Computed values

Q: What does rev-vdW-DF2 give for NbReTe4 [P-6m2]?
A: The volume is 25.9 Å^3/atom.

Q: What does r²SCANh give for LiZnAl3P4 [Fmm2]?
A: The volume is 18.8 Å^3/atom.

Q: What does r2SCAN give for W2AuBe2 [P4/mbm]?
A: The ΔH_f is 0.12 eV/atom.

Task: estimate the r²SCAN+rVV10 result for CsTl4BrF4 [R-3m].
Answer: volume 24.3 Å^3/atom

Q: What does r²SCAN+rVV10 give for Cs2SiS3 [C2/m]?
A: The crystallographic density D_x is 3.32 g/cc, the energy relative to the most stable decomposition products is -45 meV atom⁻¹ and the cohesive energy is 3.96 eV/atom.

Q: What does PET-MAD-S 1.6+D3(BJ) (machine-learned potential) give for a sheet of SnGeS2Se2 [Cm] (layer number N = 1)?
A: The cleavage energy is 0.32 J/m^2.

Q: What does r²SCAN+D4 give for Li2ZrSiO5 [P4/nmm]?
A: The calculated band gap E_g is 5.39 eV.

Task: estimate the r²SCAN+U+rVV10 result for HgMnWBr7 [C2].
Answer: volume 30.3 Å^3/atom

Task: estimate the r²SCAN+rVV10 result for Na2ScH4 [R-3m].
Answer: smallest principal plasma frequency ħω_p 0.89 eV, solar absorptance α_s (flat surface) 66 %, LSPR quality factor −ε′/ε″ (λ = 633 nm) 0.00 and reflectance R at λ = 633 nm 28 %

Q: What does r2SCAN give for K2Cd2O3 [P2_1/c]?
A: The calculated lowest direct bandgap is 1.07 eV.

Q: What does HSE06 give for Cs5K4As3 [P-3m1]?
A: The calculated band gap E_g is 1.62 eV.

Q: What does r2SCAN give for NaTlS2 [I4/mcm]?
A: The ΔH_f is -0.65 eV/atom.

Task: estimate the r2SCAN result for IrZn [C2/m].
Answer: crystallographic density D_x 15.41 g/cc, energy relative to the most stable decomposition products -18 meV atom⁻¹, cohesive energy 4.54 eV/atom and DOS at E_F 0.26 per eV per atom

Task: estimate the PBEsol result for InGa2N3 [P3m1].
Answer: crystallographic density D_x 6.454 g/cc, mean nearest-neighbour distance 1.968 angstrom, a-axis lattice constant 3.290 angstrom, unit-cell parameter c 8.130 angstrom and avg. NN distance at the Ga site (4 neighbors) 1.980 angstrom

Q: What does PBE give for B32 NaTl?
A: The crystallographic density D_x is 6.67 g/cc, the energy relative to the most stable decomposition products is -20 meV atom⁻¹, the cohesive energy is 1.66 eV/atom and the DOS at E_F is 0.39 per eV per atom.

Task: estimate the r²SCAN+rVV10 result for CuCoP2S6 [P-31c].
Answer: volume 18.3 Å^3/atom

Task: estimate the phonons alone in r²SCAN, at 300 K result for Li2PdAu [I4/mmm].
Answer: electron mean free path λ (300 K) 30.9 nm

Task: estimate the r2SCAN result for Sr2LaNbO6 [R3].
Answer: volume 15.3 Å^3/atom

Task: estimate the r²SCAN+U+rVV10 result for K2MnCl5 [P4/mmm].
Answer: largest local moment 3.75 μ_B, saturation magnetization 0.00 T and E(lowest non-FM order) − E(FM) -53 meV per magnetic atom

Task: estimate the revPBE+D3 result for a sheet of SnS2 (parallel-stacked bilayer with S directly above non-interfacial S).
Answer: binding energy per unit area between the two layers 0.343 J/m^2

Task: estimate the PBE result for WNbC2 [Pmm2] (remark: doubtful: it includes the strain energy of another functional's geometry).
Answer: ΔH_f -0.19 eV/atom

Q: What does SevenNet-0 (machine-learned potential) give for delta′-NbN [P6_3/mmc] ((0001) biaxial strain, ε = +2%)?
A: The strain energy E_s is 10.78 meV atom⁻¹ and the average in-plane stress (tensile positive) is 8.166 GPa.

Q: What does SCAN give for BaFe2TiO6 [R3]?
A: The hole conductivity effective mass (directional harmonic mean) is 1.747 mₑ and the maximum local spin moment is 3.958 μ_B.

Task: estimate the r²SCAN0 result for SrMg2Bi2 [P-3m1].
Answer: calculated band gap E_g 2.16 eV